DFT results

We ran AM05 on FrCsBaSrF6 [F-43m, No. 216] (remark: doubtful: it includes the strain energy of another functional's geometry) and found that its alloy formation enthalpy from the Fm-3m parent compounds Fr2BaSrF6 and Cs2BaSrF6 is 0.046 meV per atom.